First-principles data

- Hf₅Pd₉P₇ (hafnium palladium phosphide) [Amm2]: DFT (r2SCAN) lightness (L*) 74, CIE 1976 a* coordinate 1, CIE b* 5, CIELAB chroma 5
- C₇H₇NO₅U [P-1]: r2SCAN+rVV10 energy spacing of the two uppermost valence bands 0.16 eV
- ZnAl₄O₇ (zinc aluminum oxide) [C2/c], holes: r2SCAN+SOC (remark: The holes are so heavy that they may hop rather than move in bands, which the calculation assumes) S (300 K, doping 1e+18 cm⁻³) 791 μV/K, S (300 K, doping 1e+19 cm⁻³) 593 μV/K, S (300 K, doping 1e+20 cm⁻³) 395 μV/K, S (300 K, doping 1e+21 cm⁻³) 200 μV/K
- AgPdS₄ (silver palladium sulfide) [P2/c]: DFT (r2SCAN) silver 4d density of states at the Fermi energy per eV per silver atom 0.36, palladium 4d density of states at the Fermi energy per eV per palladium atom 0.53, sulfur 3p density of states at the Fermi energy per eV per sulfur atom 0.68
- Sr2YIrO6 [P21/c]: DFT (r2SCAN) crystal density 6.68 g/cm3
- Na3Cr2NpSe6 [C2/m]: DFT (r2SCAN) effective density of states in the valence band at 300 K 1.2e+20 cm⁻³, splitting between the top valence band and the next same-spin band 0.30 eV, energy separation between the spin-up and spin-down valence-band maxima 1.09 eV
- SrCuNi₂F₈ (strontium copper nickel fluoride) [Cmmm]: r2SCAN+U mean atoms-in-molecules (AIM) charge on Sr 1.72 e, mean atoms-in-molecules (AIM) charge on Cu 1.46 e, mean atoms-in-molecules (AIM) charge on Ni 1.50 e, mean atoms-in-molecules (AIM) charge on F -0.77 e
- thortveitite-type In₂O₇Si₂, -4.5% biaxial strain in (010), no Poisson relaxation: DFT-PBEsol (remark: doubtful) harmonic mean of the directional hole effective masses 1.970 m0
- double perovskite Ba2NiMoO6 [Fm-3m]: DFT (r2SCAN) shear modulus G 76 GPa, elastic modulus (E) 194 GPa
- Ca2NiRh2 [Immm]: DFT (r2SCAN) maximum sphere-projected spin moment 0.34 μB
- Hf-Pt-Pd compound Hf₄PtPd [P4/mmm]: hybrid DFT (HSE06) (remark: without LO-TO splitting) highest phonon wavenumber at q = 0 (without LO–TO splitting) 176 1/cm
- TaNiTe₅ (tantalum nickel telluride) [Cmcm], holes: r2SCAN+SOC (remark: The undoped crystal's own electrons and holes change the coefficient by 10 μV/K or more up to 10²¹ per cm³ at 300 K, up to 10²¹ at 600 K and up to 10²¹ at 900 K, and the second set's often at heavier doping and lower temperature too. Those values, of which some even have their sign reversed, hang on the overlap, and on giving electrons and holes the same relaxation time. r2SCAN can close a real gap. HSE06 gives these bands no gap) S (300 K, doping 1e+18 cm⁻³) -1 μV/K, S (300 K, doping 1e+19 cm⁻³) -1 μV/K, S (300 K, doping 1e+20 cm⁻³) -2 μV/K, S (300 K, doping 1e+21 cm⁻³) -2 μV/K
- Li₃YSe₃ (lithium yttrium selenide) [R-3]: DFT (r2SCAN) ab-plane effective electron mass 0.91 m0, electron mass parallel to the c-axis 4.2 m0
- InAlP2 [I-42d]: r2SCAN+rVV10 K0 81 GPa
- YCu₃Te₃ (yttrium copper telluride) [R-3]: r2SCAN+SOC spin-orbit split-off energy 0.57 eV, valence-band spin-splitting energy 0.00 meV, spin-splitting parameter α of the valence band 0.00 eV Å, conduction-band spin splitting Δc 0.00 meV, k-linear conduction-band spin-splitting coefficient 0.00 eV Å
- Ba₂OSe [Pmn2₁], N_O defect, growth conditions most conducive to defect formation: r2SCAN+rVV10 with HSE06 band edges (remark: further charges may be stable) defect formation energy ΔHD,q (q = 0, EF = EV) 1.21 eV, defect formation energy ΔHD,q (q = -1, EF = EV) 2.55 eV
- F₆Rb₂Te [I4/m]: DFT (r2SCAN) ΔEf -2.56 eV per atom
- BaAl₄O₇ (barium aluminum oxide) [Pmn2₁]: r2SCAN0 theoretical largest Eg near the Fermi energy 7.213 eV, theoretical gap between the highest occupied and lowest unoccupied levels 7.213 eV
- film of platinum(100) on Sr₂Sn(001): r2SCAN+rVV10 minimum distance across the interface d_min 2.64 Å, interface dipole Δ 3.11 eV
- Li2CeNpS4 [P2/m]: DFT (r2SCAN) distance to the convex hull 37 meV per atom, cohesive energy (E_coh) 4.89 eV per atom, crystal density 4.85 g/cm3, spin-orbit-corrected formation energy per atom -1.949 eV per atom
- film of antimony telluride (0001) on zinc telluride (111)B: r2SCAN+rVV10 interface separation energy 0.381 J m-2, minimum distance across the interface d_min 2.70 Å, interface dipole Δ -1.35 eV
- La₂ScTiS₆ (lanthanum scandium titanium sulfide) [P2₁/c]: DFT (r2SCAN) electron occupation of the 3p subshell per sulfur atom 4.7, DOS-weighted average of E − E_VBM over occupied S 3p states -3.29 eV
- Li4Sr3Ge2N6 [C2/m], holes: HSE06+SOC S (600 K, doping 1e+18 cm⁻³) 680 μV/K, S (600 K, doping 1e+19 cm⁻³) 481 μV/K, S (600 K, doping 1e+20 cm⁻³) 285 μV/K, S (600 K, doping 1e+21 cm⁻³) 113 μV/K
- GaPS₃Te [P1]: r2SCAN+rVV10 distance to the convex hull 74 meV per atom, cohesive energy (E_coh) 3.43 eV per atom, crystal density 3.57 g/cm3, spin-orbit-corrected formation energy per atom -0.373 eV per atom
- GeO2 [P3121], Pd migration by the interstitial mechanism, α-quartz, charge 0: hybrid DFT (HSE06) Em along [0 0 1] 0.37 eV
- bodieite (Bi₂O₁₀STe₂), Va_O defect, 8f (0.08, 0.01, 0.3): hybrid DFT (HSE06) (remark: further charges may be stable; From another starting structure this defect rearranged the whole cell, so a lower form exists, its energies are upper limits, and its levels may be wrong) (2+/0) thermodynamic transition level above the valence band edge 2.22 eV, (2+/0) thermodynamic transition level below the conduction band edge 2.72 eV
- GaO₈Sb₂Tl [Cmmm]: r2SCAN+SOC valence-band spin-splitting energy 0.00 meV, spin-splitting parameter α of the valence band 0.00 eV Å, conduction-band spin splitting Δc 0.00 meV, k-linear conduction-band spin-splitting coefficient 0.00 eV Å
- PdNpCl₆ (palladium neptunium chloride) [C2/m]: r2SCAN+rVV10 mean atomic volume 26.8 A^3/atom
- Ca₄MnO₅ (calcium manganese oxide) [C2/m]: r2SCAN+U magnetic moment 0.00 μ_B/atom
- Sc-Ni-Cu compound ScNi₄Cu₂ [I4/mmm]: DFT (r2SCAN) unscreened plasma energy of the conduction electrons 3.23 eV, minimum principal-axis bare plasma energy ħω_p,min 3.06 eV, −ε′/ε″ (633 nm) 0.25, solar absorptance of an opaque sample 35 %, T_vis of a 10 nm film 20 %, spectral width of the hyperbolic regime 0.00 eV
- La₂HfO₅ (lanthanum hafnium oxide) [Pnma]: DFT (r2SCAN) ε(0) 23.2
- C₁₁H₁₆Cl₃N₅Pd [P-1], Va_Cl defect, Wyckoff 2i, x = 0.33, y = 0.46, z = 0.28, at equilibrium with the decomposition phases: r2SCAN+rVV10 with HSE06 band edges defect formation energy ΔHD,q (q = +1, EF = EV) -0.41 eV, defect formation energy ΔHD,q (q = 0, EF = EV) 0.92 eV, defect formation energy ΔHD,q (q = -1, EF = EV) 3.30 eV